Computed values

We ran r2SCAN with HSE06 band edges on interstitial gallium in AlGa<sub>2</sub>N<sub>3</sub> (space group Imm2, No. 44) and found that its unpaired electrons (charge +3) is 0.00, its unpaired electrons (charge +1) is 0.00, its unpaired electrons (charge 0) is 1 and its unpaired electrons (charge -1) is 0.00.

We ran r2SCAN+rVV10 with HSE06 band edges on interstitial cadmium in Cd<sub>4</sub>MgTe<sub>5</sub> (space group I-4m2, No. 119) (remark: further charges may be stable) and found that its unpaired electrons (charge +2) is 0.00, its unpaired electrons (charge +1) is 1 and its unpaired electrons (charge 0) is 0.00.